barium silver antimonide BaAg3Sb2 (C2/m) by r²SCAN+rVV10 -> density of states at the Fermi level with spin-orbit coupling 0.22 per eV per atom
Au4Zn5Al intermetallic (C2/m) by r2SCAN -> density of states at the Fermi level with spin-orbit coupling 0.22 per eV per atom
Pt6AuIn intermetallic (P4/mmm) by r2SCAN -> density of states at the Fermi level with spin-orbit coupling 0.84 per eV per atom
lithium palladium mercury phosphide LiPd4HgP (P4/mmm) by r2SCAN -> density of states at the Fermi level with spin-orbit coupling 0.24 per eV per atom
MnAg3Au12 intermetallic (P4/mmm) by r2SCAN -> density of states at the Fermi level with spin-orbit coupling 0.29 per eV per atom
HfFe5P3 (P21/m) by r2SCAN -> density of states at the Fermi level with spin-orbit coupling 0.41 per eV per atom, cohesive energy including spin-orbit coupling 4.92 eV per atom
Sc6IrCu2 (Immm) by r2SCAN -> density of states at the Fermi level with spin-orbit coupling 0.79 per eV per atom, cohesive energy including spin-orbit coupling 4.64 eV per atom
BaAu5Ga2 intermetallic (Immm) by r2SCAN -> density of states at the Fermi level with spin-orbit coupling 0.37 per eV per atom